Computed values

zinc blende cadmium sulfide (F4̄3m) by DFT-PBEsol -> volume of the unit cell (Z = 4) 197.5 Å³
Ba3Mn2Cu4As2Te4 (I4/mmm) by r²SCAN+rVV10 -> volume of the unit cell 738.3 Å³, number of atoms in the cell 30, volume per atom 24.61 Å³
Ga₅PAsSb₃ (Imm2) by DFT-PBEsol -> volume of the unit cell 509.9 Å³, number of atoms in the cell 20
ordered Mg₀.₅Zn₀.₅O (C2/m) by DFT-r2SCAN -> volume of the unit cell (16 atoms) 152.2 Å³